Simulation summary

orthorhombic Co5 Ir1 Ni1 (No. 65), (100) biaxial strain, ε = +1% by DFT-PBEsol -> magnetic moment 1.2 μB per atom
hexagonal B1 Be1 Ta1 (No. 187) by DFT-r2SCAN -> magnetic moment 0.0 μB per atom